Calculated properties

Cu1 H3 Sr1 (space group Cmc2₁, orthorhombic) | r²SCAN | static relative permittivity: 12
GaSb/GaAs0.3125Sb0.6875 on GaSb(001) | HSE06 with spin–orbit coupling | conduction band offset Ec(GaAs₀.₃₁₂₅Sb₀.₆₈₇₅) − Ec(GaSb): -0.321 eV | valence band offset Ev(GaSb) − Ev(GaAs₀.₃₁₂₅Sb₀.₆₈₇₅): 0.033 eV | computed band gap Eg of GaSb: 0.589 eV | computed band gap Eg of GaAs₀.₃₁₂₅Sb₀.₆₈₇₅: 0.300 eV
C₁₂H₁₁N₃O₂ (space group P1̄, triclinic) | r2SCAN+rVV10 | computed minimum vertical gap between the valence and conduction bands: 2.87 eV
Br2 S7 Te1 (space group Pnma, orthorhombic) | HSE | computed minimum vertical gap between the valence and conduction bands: 2.94 eV | computed SOC-corrected band gap: 2.85 eV | computed smallest same-k valence-to-conduction gap with SOC: 2.87 eV
Gd2 Mo1 O5 (space group P4/m, tetragonal) | r²SCAN | computed minimum vertical gap between the valence and conduction bands: 0.73 eV
Sn1 V1 (space group P6/mmm, hexagonal) | r²SCAN | computed SOC-corrected band gap: 0.00 eV
C₁₉H₁₈O₃ (space group P1̄, triclinic) | r2SCAN+rVV10 | m*_DOS (electrons): 10 m₀ | effective density of states for electrons at room temperature: 8.3e+20 per cm³ | energy difference between the first and second conduction bands: 0.00 eV | hole effective mass mh*: 14 m₀ | hole DOS mass mdh: 9.3 m₀ | effective valence band density of states (300 K): 7.1e+20 per cm³
C22H12MnO8 (space group P-1), at 300 K | r2SCAN+rVV10 | median phonon group velocity (heat-carrying modes, minimum-κ direction): 1.4 km s⁻¹ | median relaxation time of heat-carrying phonons along the lowest-κ direction: 5.5 ps
Y6C3S (space group P21/m) | r²SCAN | Bader partial charge averaged over Y sites: 1.45 e | Bader partial charge averaged over C sites: -2.35 e | Bader partial charge averaged over S sites: -1.64 e
Cm2O3 (space group P-3m1) | r2SCAN shifted to the HSE06 gap | RI at 589 nm (polarization ⊥ c): 2.23 | refractive index nc at 589 nm: 2.21
Bi1 Cu1 Ir1 O5 (space group P1̄, triclinic) | r2SCAN+U | average Bader volume of Bi: 16.6 Å3 | average Bader volume of Cu: 10.4 Å3 | average Bader volume of Ir: 11.8 Å3 | average Bader volume of O: 11.4 Å3
Ge2 Ni1 Zr6 (space group P6̄2m, hexagonal) | r²SCAN | minimum zirconium–nickel bond distance d_min: 2.61 angstrom | minimum zirconium–germanium bond distance d_min: 2.88 angstrom